We ran DFT-r2SCAN on Sr4Zn3F14 (P-62m) (remark: has imaginary modes; without LO-TO splitting) and found that its highest Γ-point phonon frequency is 491 1/cm. We ran DFT-r2SCAN on Ca2Mo2Si2C (No. 12) and found that its Ca 3d partial density of states at the Fermi level per eV per Ca atom is 0.28, its Mo 4d partial density of states at the Fermi level per eV per Mo atom is 0.80, its Si 3p partial density of states at the Fermi level per eV per Si atom is 0.19 and its C 2p partial density of states at the Fermi level per eV per C atom is 0.14. We ran r2SCAN with spin–orbit coupling on Co2GaGe (P4/mmm) and found that its Co orbital moment for magnetization along the a axis is 0.024 μ_B. We ran r2SCAN with HSE06 band edges on the N self-interstitial (N_i) in ordered Ga0.75Al0.25N (No. 8) and found that its ZPL position for hole capture by a center of charge 0 is 2.10 eV, its relaxation energy for hole capture in charge state 0 is 1.03 eV, its free-to-bound emission peak (radiative hole capture, initial q = 0) is 1.07 eV and its PL band width W(300 K) for hole capture by the 0 state is 0.72 eV. We ran DFT-r2SCAN on Y6Mg23Te (No. 225) and found that its λ at the reflectance dip is 740 nm and its reflectivity at the dip is 64 %. We ran DFT-r2SCAN on Ca3In2O6 (No. 26) (remark: no self-trapped carrier was found) and found that its energy gain on self-trapping of an excess electron is 0.00 eV. We ran DFT-r2SCAN on Ca2HoTaO6 (No. 14) (remark: 4f levels left out) and found that its energy above hull (E_hull) is 0.0 meV per atom, its mass per unit volume is 6.68 g/cm3 and its formation energy with SOC is -3.482 eV/atom. When LaVOS2 (C2/m) is calculated with DFT-r2SCAN, the EFG Vzz (La) is 11.7 ×10²¹ V/m², the La quadrupolar asymmetry parameter ηQ is 0.74, the magnitude of the La quadrupole coupling constant is 58.3 MHz, the La NQR frequency ν_NQR (highest line) is 11.8 MHz, the EFG Vzz (O) is -2.13 ×10²¹ V/m² and the O quadrupolar asymmetry parameter ηQ is 0.54. When Sr2LaNi4Ga2 (No. 12) is calculated with DFT-r2SCAN, the elastic constant C46 is 9.8 GPa. When PrScSi (I4/mmm) is calculated with DFT-r2SCAN (remark: metallic, and in good metals electrons carry most of the heat), the Pugh's ductility index (B/G) is 1.47, the longitudinal speed of sound is 5.31 km/s, the shear wave velocity is 3.17 km/s, the average speed of sound is 3.51 km/s, the Debye characteristic temperature is 357 K and the minimum lattice thermal conductivity is 0.76 W m⁻¹ K⁻¹. We ran r2SCAN+rVV10 with HSE06 band edges on a F dopant on an O site (F_O) in α-vanadium pentoxide (at (0.25, 0.1, 0.49) on a 4e lattice site) and found that its ZPL position for hole capture by a center of charge 0 is 2.43 eV, its relaxation energy for hole capture in charge state 0 is 0.31 eV, its average vibrational quantum for hole capture by a center of charge 0 is 88 meV, its HR factor S, lower limit (h⁺ capture, charge state 0) is 3.5, its classical nonradiative hole-trapping barrier (defect charge 0 before capture) is 3.63 eV and its free-to-bound emission peak (radiative hole capture, initial q = 0) is 2.12 eV. We ran DFT-r2SCAN on La5RuZn2 (Pbam) and found that its La 5d partial density of states at the Fermi level per eV per La atom is 1.09, its La 4f partial density of states at the Fermi level per eV per La atom is 0.11, its Ru 4d partial density of states at the Fermi level per eV per Ru atom is 0.33 and its Zn 3d partial density of states at the Fermi level per eV per Zn atom is 0.014.